- Ti₅AlPb₂ (I4/mcm): PET-MAD-S 1.6 (machine-learned potential) ΔH_f -0.2 eV/atom
- CuTaNbS₄ (P3m1): r2SCAN+rVV10 Cu 3d electron count per atom (filled states) 9.7, occupied Cu 3d band center relative to the Fermi level -2.78 eV, Ta 5d electron count per atom (filled states) 3.9, Nb 4d electron count per atom (filled states) 4.2, occupied Nb 4d band center relative to the Fermi level -3.08 eV, S 3p electron count per atom (filled states) 4.5
- KTl2RuBr8 (P2/m): r2SCAN+rVV10 intensity reflection coefficient at 450 nm 14 %, intensity reflection coefficient at 550 nm 15 %, intensity reflection coefficient at 633 nm 14 %, intensity reflection coefficient at 650 nm 14 %
- MnPo (F-43m): HSE06+D3 mean atomic volume 33 Å³ per atom
- 3C-SiC (F-43m), point defect Naᵢ, growth conditions giving the lowest defect formation energy: r2SCAN with HSE06 band edges formation energy at the VBM for charge state +1 5.20 eV, formation energy at the VBM for charge state 0 7.39 eV
- CuMgP₂O₇ (C2): DFT-HSE06 calculated E_gap 3.9 eV
- CaIn₆Sn₂ (P-3m1): DFT-r2SCAN mean Bader atomic volume of calcium 15.6 Å^3, mean Bader atomic volume of indium 26.8 Å^3, mean Bader atomic volume of tin 32.0 Å^3
- C49-TiSi2 on Si(001), with segregated Ba: r2SCAN with HSE06 band edges (remark: this method failed its lab check) electron Schottky barrier 0.09 eV, hole Schottky barrier 1.03 eV